Computed values

In3PSb2 (Imm2, No. 44) by GGA-PBEsol -> lowest optical phonon at the zone centre (negative if imaginary) 37.82 cm⁻¹, mean linear thermal expansion coefficient at 300 K 5.091 10⁻⁶/K, mean Grüneisen parameter at 300 K 0.593, heat capacity at constant pressure at 300 K 142.80 J/(mol K), entropy at 298.15 K 243.66 J/(mol K)